| crystal | symmetry | theory | remark | result |
|---|---|---|---|---|
| MoBr3 | P63/mcm, No. 193 | r2SCAN+U+rVV10 | - | mean field temperature 602 K; Curie Weiss temperature -640 K; magnon bandwidth 100 meV; fastest magnon speed 49 km/s; slowest magnon speed 6.0 km/s |
| Sc4RuGa | P4/mmm, No. 123 | DFT (r2SCAN) | - | mean field temperature 345 K; magnon bandwidth 517 meV |
| Y2MgVO6 | C2/m, No. 12 | r2SCAN+U | - | mean field temperature 8.9 K; Curie Weiss temperature -7.7 K; magnon bandwidth 4.9 meV; fastest magnon speed 3.4 km/s |
| BaPbMnSe3 | Cmcm, No. 63 | DFT (r2SCAN) | - | mean field temperature 136 K; Curie Weiss temperature -169 K; magnon bandwidth 16 meV; fastest magnon speed 10 km/s; slowest magnon speed 0.36 km/s |
| La4CuO7 | C2/m, No. 12 | DFT (r2SCAN) | - | mean field temperature 455 K; Curie Weiss temperature -342 K; magnon bandwidth 490 meV; fastest magnon speed 300 km/s |
| BaNiTiS3 | Cmcm, No. 63 | DFT (r2SCAN) | - | mean field temperature 58 K; Curie Weiss temperature 8.5 K; magnon bandwidth 218 meV |
| Li4AlCr3O8 | P2/m, No. 10 | DFT (r2SCAN) | - | mean field temperature 262 K; Curie Weiss temperature -312 K; magnon bandwidth 57 meV; fastest magnon speed 16 km/s |
| YSc2Sb | Cmcm, No. 63 | DFT (r2SCAN) | - | mean field temperature 285 K; Curie Weiss temperature 115 K |
| Sr2Fe2F10·H2O | Cmce, No. 64 | r2SCAN+U | - | mean field temperature 161 K; Curie Weiss temperature -83 K; magnon bandwidth 17 meV |
| Ca3CoIn3Sn2 | P-62m, No. 189 | DFT (r2SCAN) | With all its spins parallel, the crystal lies 80 meV per spin above this order in r2SCAN, which is far less than in the model. So its spins don't follow the model, and none of these values can be relied on | mean field temperature 610 K; Curie Weiss temperature -666 K |
| Sn2VF6 | C2/m | r2SCAN+U+rVV10 | - | mean field temperature 28 K; Curie Weiss temperature 25 K; magnon bandwidth 9.3 meV; fastest magnon speed 0.49 km/s |
| NaBaCr2F9 | P21/c, No. 14 | r2SCAN+U | - | mean field temperature 10 K; Curie Weiss temperature 2.6 K; magnon bandwidth 2.7 meV; fastest magnon speed 0.34 km/s |